First-principles data

* Ge4La12S28Sn [P1]: r²SCAN stiffness matrix element C11 97.9 GPa, stiffness matrix element C12 46.2 GPa, stiffness matrix element C13 40.6 GPa, stiffness matrix element C22 93.9 GPa, stiffness matrix element C23 46.5 GPa, stiffness matrix element C33 97.4 GPa
* SrI2·H2O [Pnma]: r²SCAN stiffness matrix element C44 13.5 GPa, stiffness matrix element C55 8.6 GPa, stiffness matrix element C66 8.9 GPa
* Sc13Zr3 [Amm2]: r²SCAN stiffness matrix element C44 38.5 GPa, stiffness matrix element C55 37.2 GPa, stiffness matrix element C66 38.5 GPa
* OZn2Zr4 [C2/m]: r²SCAN stiffness matrix element C44 81.6 GPa, stiffness matrix element C55 72.1 GPa, stiffness matrix element C66 96.5 GPa, stiffness matrix element C15 -1.3 GPa, stiffness matrix element C25 3.5 GPa, stiffness matrix element C35 1.4 GPa
* AgF3Pd [P2_1/m]: r²SCAN stiffness matrix element C11 45.6 GPa, stiffness matrix element C12 45.4 GPa, stiffness matrix element C13 53.0 GPa, stiffness matrix element C22 84.3 GPa, stiffness matrix element C23 54.3 GPa, stiffness matrix element C33 69.1 GPa
* Cu5Au2Zn4 [C2/m]: r²SCAN stiffness matrix element C44 68.3 GPa, stiffness matrix element C55 26.0 GPa, stiffness matrix element C66 60.1 GPa, stiffness matrix element C15 -13.0 GPa, stiffness matrix element C25 -0.8 GPa, stiffness matrix element C35 18.7 GPa
* Cr4Mo5V [P4/mmm]: r²SCAN stiffness matrix element C11 442 GPa, stiffness matrix element C12 128 GPa, stiffness matrix element C13 130 GPa, stiffness matrix element C33 447 GPa, stiffness matrix element C44 82.3 GPa, stiffness matrix element C66 85.9 GPa
* C8H10BaN2O7 [C2/c]: r2SCAN+rVV10 stiffness matrix element C46 -2.4 GPa
* Ba3Au4Zn7 [C2/m]: r²SCAN stiffness matrix element C46 1.1 GPa
* ScSe8Ti4 [C2]: r²SCAN stiffness matrix element C44 28.9 GPa, stiffness matrix element C55 33.2 GPa, stiffness matrix element C66 46.7 GPa, stiffness matrix element C15 8.8 GPa, stiffness matrix element C25 -7.2 GPa, stiffness matrix element C35 0.4 GPa
* SrSbO3 [P21/c]: r²SCAN stiffness matrix element C46 5.0 GPa
* NiPSc2 [P2_1/m]: r²SCAN stiffness matrix element C46 3.8 GPa